| compound | space group | case | method | electronic specific heat coefficient [mJ/(mol K²)] |
|---|---|---|---|---|
| Nb2VAu | Ama2 | keeping the Nb2VRh lattice | PBEsol+DMFT | 27.140 |